First-principles data

rhombohedral Al₄C₃, v_{Al}, Wyckoff position 6c at (0, 0, 0.29), growth conditions giving the defect its lowest formation energy / r2SCAN with HSE06 band edges / defect formation energy of the -2 charge state for EF at the valence band edge 5.37 eV / defect formation energy of the -3 charge state for EF at the valence band edge 7.04 eV
monoclinic Hf(HPO₄)₂·H₂O (P2₁/c, No. 14), v_{O}, 4e (0.27, 0.72, 0.77), under optimal growth conditions for forming this defect / r2SCAN+rVV10 with HSE06 band edges (remark: further charges may be stable; From another starting structure this defect rearranged the whole cell, so a lower form exists, its energies are upper limits, and its levels may be wrong) / defect formation energy of the 0 charge state for EF at the valence band edge 1.58 eV
LiTa3O8 (C2/c), interstitial Li, in the growth that favours it most / r2SCAN with HSE06 band edges (remark: further charges may be stable) / defect formation energy of the +1 charge state for EF at the valence band edge -3.42 eV
tetragonal ordered Ga₀.₅Al₀.₅P (I4̄2d, No. 122), Pᵢ, under the most favorable growth conditions for the defect / r2SCAN with HSE06 band edges (remark: further charges may be stable) / defect formation energy of the +3 charge state for EF at the valence band edge 2.48 eV / defect formation energy of the +2 charge state for EF at the valence band edge 2.63 eV / defect formation energy of the +1 charge state for EF at the valence band edge 2.84 eV / defect formation energy of the 0 charge state for EF at the valence band edge 3.66 eV / defect formation energy of the -1 charge state for EF at the valence band edge 5.03 eV
cubic Te1 Zn1 (F4̄3m, No. 216), La_{Zn}, under the most favorable growth conditions for the defect / r2SCAN+rVV10 with HSE06 band edges (remark: further charges may be stable) / defect formation energy of the +1 charge state for EF at the valence band edge 1.01 eV
orthorhombic Pt1 Se1 Sn1 (Pca2₁, No. 29), S_{Se}, under the most favorable growth conditions for the defect / r2SCAN with HSE06 band edges / defect formation energy of the 0 charge state for EF at the valence band edge 0.14 eV
orthorhombic Li2 O2 Pd1 (Immm, No. 71), Hᵢ, under the most favorable growth conditions for the defect / r2SCAN with HSE06 band edges / defect formation energy of the +1 charge state for EF at the valence band edge 0.37 eV / defect formation energy of the 0 charge state for EF at the valence band edge 2.35 eV / defect formation energy of the -1 charge state for EF at the valence band edge 4.77 eV
tetragonal Al2 Ca3 O6 (I4/mmm, No. 139), Mg_{Al}, under the most favorable growth conditions for the defect / r2SCAN with HSE06 band edges (remark: further charges may be stable) / defect formation energy of the +1 charge state for EF at the valence band edge 2.12 eV / defect formation energy of the 0 charge state for EF at the valence band edge 1.23 eV / defect formation energy of the -1 charge state for EF at the valence band edge 1.82 eV
β-Ca₃Al₂N₄, v_{Al}, under the most favorable growth conditions for the defect / r2SCAN with HSE06 band edges / defect formation energy of the +3 charge state for EF at the valence band edge 2.15 eV / defect formation energy of the 0 charge state for EF at the valence band edge 4.74 eV / defect formation energy of the -2 charge state for EF at the valence band edge 6.74 eV / defect formation energy of the -3 charge state for EF at the valence band edge 8.22 eV
orthorhombic ZnGeN₂ (Pna2₁, No. 33), N_{Ge}, assuming phase equilibrium with the bulk decomposition products / r2SCAN with HSE06 band edges / defect formation energy of the +1 charge state for EF at the valence band edge 6.13 eV / defect formation energy of the 0 charge state for EF at the valence band edge 7.90 eV / defect formation energy of the -1 charge state for EF at the valence band edge 10.44 eV
monoclinic As3 Mg2 P1 Sn2 (C2, No. 5), Al_{Sn}, under the most favorable growth conditions for the defect / r2SCAN+rVV10 with HSE06 band edges / defect formation energy of the 0 charge state for EF at the valence band edge 1.43 eV / defect formation energy of the -1 charge state for EF at the valence band edge 1.47 eV
CsNa8B21O36 (I-4), Ba on Cs's site, in the growth that favours it most / r2SCAN with HSE06 band edges / defect formation energy of the +1 charge state for EF at the valence band edge -2.65 eV / defect formation energy of the 0 charge state for EF at the valence band edge 2.66 eV / defect formation energy of the -1 charge state for EF at the valence band edge 9.02 eV
monoclinic As1 Cd1 P1 Si1 (Cc, No. 9), Al_{Si}, under the most favorable growth conditions for the defect / r2SCAN with HSE06 band edges / defect formation energy of the 0 charge state for EF at the valence band edge 1.04 eV / defect formation energy of the -1 charge state for EF at the valence band edge 1.06 eV
Cu2MgSiS4 (Pmn21), Cu vacancy, in the growth that favours it most / r2SCAN with HSE06 band edges / defect formation energy of the 0 charge state for EF at the valence band edge 1.35 eV / defect formation energy of the -1 charge state for EF at the valence band edge 1.56 eV
Ba2Ga6O11 (Pnnm), C on O's site, site 8h at 0.14 0.95 0.16, in the growth that favours it most / r2SCAN with HSE06 band edges (remark: further charges may be stable) / defect formation energy of the -2 charge state for EF at the valence band edge 11.04 eV
tetragonal Ba2 F1 In1 O3 (P4/nmm, No. 129), Sn_{In}, under the most favorable growth conditions for the defect / r2SCAN with HSE06 band edges / defect formation energy of the +1 charge state for EF at the valence band edge -1.83 eV / defect formation energy of the -1 charge state for EF at the valence band edge 4.50 eV
hexagonal RbMgF3 (P63/mmc), Al on Mg's site, site 4f at 1/3 2/3 0.65, in the growth that favours it most / r2SCAN with HSE06 band edges (remark: further charges may be stable) / defect formation energy of the +1 charge state for EF at the valence band edge -6.06 eV / defect formation energy of the -1 charge state for EF at the valence band edge 11.78 eV
tetragonal Be1 Te4 Zn3 (I4̄2m, No. 121), v_{Te}, under the most favorable growth conditions for the defect / r2SCAN+rVV10 with HSE06 band edges (remark: further charges may be stable) / defect formation energy of the +2 charge state for EF at the valence band edge 0.99 eV / defect formation energy of the +1 charge state for EF at the valence band edge 2.17 eV / defect formation energy of the 0 charge state for EF at the valence band edge 2.53 eV / defect formation energy of the -1 charge state for EF at the valence band edge 4.21 eV / defect formation energy of the -2 charge state for EF at the valence band edge 5.80 eV
Al2O3 (Pna21), interstitial H, in the growth that favours it most / r2SCAN with HSE06 band edges / defect formation energy of the +1 charge state for EF at the valence band edge -2.34 eV / defect formation energy of the -1 charge state for EF at the valence band edge 7.42 eV
Rb2YScTe4 (P2/m), Y on Sc's site, in the growth that favours it most / r2SCAN+rVV10 with HSE06 band edges / defect formation energy of the 0 charge state for EF at the valence band edge -0.02 eV
orthorhombic Ag3 As1 Se4 (Pmn2₁, No. 31), Si_{As}, under the most favorable growth conditions for the defect / r2SCAN+rVV10 with HSE06 band edges / defect formation energy of the 0 charge state for EF at the valence band edge 0.66 eV / defect formation energy of the -1 charge state for EF at the valence band edge 0.75 eV
AgNiSbS3 (P212121), interstitial S, in the growth that favours it most / r2SCAN with HSE06 band edges (remark: further charges may be stable) / defect formation energy of the 0 charge state for EF at the valence band edge 1.45 eV
CdZn3Se4 (P-4m2), In on Cd's site, in the growth that favours it most / r2SCAN+rVV10 with HSE06 band edges / defect formation energy of the +1 charge state for EF at the valence band edge -1.13 eV / defect formation energy of the 0 charge state for EF at the valence band edge 0.96 eV / defect formation energy of the -1 charge state for EF at the valence band edge 3.44 eV
wurtzite BP, Pᵢ, under the most favorable growth conditions for the defect / r2SCAN with HSE06 band edges / defect formation energy of the +1 charge state for EF at the valence band edge 6.78 eV / defect formation energy of the 0 charge state for EF at the valence band edge 7.53 eV / defect formation energy of the -1 charge state for EF at the valence band edge 8.38 eV